DFT results

Crystal & Theory & Remark & Result \\
\hline
glassy scandium aluminum lanthanum oxide (Sc0.46Al0.33La0.21O1.5) & r2SCAN+rVV10 & a learned potential made the glass & vibrational specific heat (harmonic, T = 500 K) 0.667 J/g·K; vibrational specific heat (harmonic, T = 600 K) 0.691 J/g·K \\
amorphous Fe65Ge35 & DFT (r2SCAN) & a learned potential made the glass & vibrational specific heat (harmonic, T = 500 K) 0.394 J/g·K; vibrational specific heat (harmonic, T = 600 K) 0.397 J/g·K \\
glassy LaON (42.4 at.% La, 45.5 at.% O and 12.1 at.% N) & r2SCAN+rVV10 & a learned potential made the glass & vibrational specific heat (harmonic, T = 500 K) 0.348 J/g·K; vibrational specific heat (harmonic, T = 600 K) 0.354 J/g·K \\
glassy SiAlYON (20.6 at.% Si, 9.1 at.% Al, 8.4 at.% Y, 50.7 at.% O and 11.1 at.% N) & r2SCAN+rVV10 & a learned potential made the glass & vibrational specific heat (harmonic, T = 500 K) 0.801 J/g·K; vibrational specific heat (harmonic, T = 600 K) 0.847 J/g·K \\
glassy AlSiON (33 at.% Al, 10.4 at.% Si, 29.5 at.% O and 27.2 at.% N) & r2SCAN+rVV10 & a learned potential made the glass & vibrational specific heat (harmonic, T = 500 K) 0.997 J/g·K; vibrational specific heat (harmonic, T = 600 K) 1.06 J/g·K \\
amorphous Hf74La17Si9 oxide & r2SCAN+rVV10 & a learned potential made the glass & vibrational specific heat (harmonic, T = 500 K) 0.342 J/g·K; vibrational specific heat (harmonic, T = 600 K) 0.353 J/g·K \\
glassy zinc indium silicon gallium oxide (In/(Zn+In+Si+Ga) = 0.26, Si/(Zn+In+Si+Ga) = 0.15, Ga/(Zn+In+Si+Ga) = 0.13) & r2SCAN+rVV10 & a learned potential made the glass & vibrational specific heat (harmonic, T = 100 K) 0.211 J/g·K; vibrational specific heat (harmonic, T = 150 K) 0.303 J/g·K; vibrational specific heat (harmonic, T = 200 K) 0.373 J/g·K; vibrational specific heat (harmonic, T = 250 K) 0.426 J/g·K; vibrational specific heat (harmonic, T = 300 K) 0.465 J/g·K; vibrational specific heat (harmonic, T = 400 K) 0.517 J/g·K \\
melt-quenched amorphous Fe–Zr–B (71 at.% Fe, 11 at.% Zr and 18 at.% B) & DFT (r2SCAN) & a learned potential made the glass & vibrational specific heat (harmonic, T = 100 K) 0.227 J/g·K; vibrational specific heat (harmonic, T = 150 K) 0.316 J/g·K; vibrational specific heat (harmonic, T = 200 K) 0.369 J/g·K; vibrational specific heat (harmonic, T = 250 K) 0.402 J/g·K; vibrational specific heat (harmonic, T = 300 K) 0.422 J/g·K; vibrational specific heat (harmonic, T = 400 K) 0.446 J/g·K \\
melt-quenched amorphous Ta–Zr (53 at.% Ta and 47 at.% Zr) & DFT (r2SCAN) & a learned potential made the glass; some cells are partly ordered & vibrational specific heat (harmonic, T = 500 K) 0.178 J/g·K; vibrational specific heat (harmonic, T = 600 K) 0.178 J/g·K \\
glassy GaGeS (atomic ratio Ga:Ge:S = 20:50:30) & r2SCAN+rVV10 & a learned potential made the glass & vibrational specific heat (harmonic, T = 500 K) 0.404 J/g·K; vibrational specific heat (harmonic, T = 600 K) 0.407 J/g·K \\
glassy hafnium lutetium oxide (Lu/(Hf+Lu) = 0.25) & r2SCAN+rVV10 & a learned potential made the glass & vibrational specific heat (harmonic, T = 100 K) 0.117 J/g·K; vibrational specific heat (harmonic, T = 150 K) 0.171 J/g·K; vibrational specific heat (harmonic, T = 200 K) 0.212 J/g·K; vibrational specific heat (harmonic, T = 250 K) 0.244 J/g·K; vibrational specific heat (harmonic, T = 300 K) 0.266 J/g·K; vibrational specific heat (harmonic, T = 400 K) 0.295 J/g·K \\
amorphous In77Sn23 oxide & r2SCAN+rVV10 & a learned potential made the glass & vibrational specific heat (harmonic, T = 500 K) 0.418 J/g·K; vibrational specific heat (harmonic, T = 600 K) 0.430 J/g·K \\